DFT results

Crystal	Symmetry	Case	Theory	Remark	Result
RhPt8	I4/mmm	-	DFT-r2SCAN	-	imaginary part of the interband dielectric function at 0.5 eV 102; imaginary part of the interband dielectric function at 0.75 eV 64; imaginary part of the interband dielectric function at 1 eV 50; imaginary part of the interband dielectric function at 1.25 eV 38; imaginary part of the interband dielectric function at 1.5 eV 33; imaginary part of the interband dielectric function at 2 eV 24
Cs2MoI3Br3	P-3m1	periodic 2/2 multilayer	MS-PBEl	doubtful: it includes the strain energy of another functional's geometry	heat of formation -1.00 eV/atom
monoclinic HfO2	P21/c	W on Hf's site next to Zr on Hf's site	DFT-HSE06	some electrons of W_Hf–Zr_Hf(-3) may be the host's own; shallow levels aren't counted	min. stable charge state -3 e
Li2Cu3	P-1	(010)-oriented surface	DFT-r2SCAN	-	WF 2.97 eV
Sr2VO(PO4)2	Cc	(10-1)-oriented surface, terminated by 2 O over O, from the bulk band edges	r2SCAN+U	-	surface electron affinity (EA) 4.53 eV
K3YPu2Se6	C2/m	-	r2SCAN+rVV10	-	number of 3p electrons per potassium atom in filled states 6.0; occupied K 3p band center relative to the valence band maximum -13.96 eV; number of 4d electrons per yttrium atom in filled states 1.7; number of 6d electrons per plutonium atom in filled states 2.0; number of 5f electrons per plutonium atom in filled states 5.3; occupied Pu 5f band center relative to the valence band maximum -0.60 eV
TiSn3S3Se5	Pm	freestanding sheet, 2 layers thick	PET-OMat-S+D3(BJ) (machine-learned potential)	-	cleaving energy 0.38 J/m²
Ba5BiI5	C2/m	-	r2SCAN+rVV10	-	calculated Eg (with SOC) 0.00 eV
Tl2PaW3O12	R-3m	-	DFT-r2SCAN	-	DOS at EF with SOC 0.30 per eV per atom
dolomite (CaMg(CO3)2)	-	Mg self-interstitial (Mg_i)	r2SCAN with HSE06 band edges	further charges may be stable	zero-phonon line for electron capture in charge state +2 3.66 eV; Franck-Condon shift dFC for capture of an electron by a center of charge +2 2.18 eV; mean energy of the phonons coupled to electron capture by a center of charge +2 71 meV; HR factor S, lower limit (e⁻ capture, charge state +2) 30.6; classical electron capture barrier for charge state +2 0.25 eV; emission peak energy for radiative electron capture in charge state +2 1.49 eV
KMnHfS3	Cmcm	-	DFT-r2SCAN	-	centroid of the occupied S 3p PDOS (EF = 0) -4.52 eV
Ca2Ni2Zn3	C2/m	-	DFT-r2SCAN	-	Ni quadrupolar coupling constant CQ (absolute value) 16.0 MHz; highest NQR transition frequency for Ni 8.58 MHz
ordered Na0.5Li0.5BC	P-6m2	-	DFT-r2SCAN	-	calculated band gap Eg 1.16 eV
V6PtGe	Pm-3	-	DFT-r2SCAN	-	atomic volume 13.6 Å3/atom
film of YRh2(100) on LaSe(100)	-	-	r2SCAN+rVV10	-	work of separation W_sep 2.13 J/m²; closest atomic contact across the interface 2.42 angstrom; V_CPD 2.04 eV
MgYPt2P2	P63/mmc	Lu at the Y position (Lu_Y), 1 in every 6 substituted	rev-vdW-DF2	doubtful: it includes the strain energy of another functional's geometry	substitution energy 0.43 eV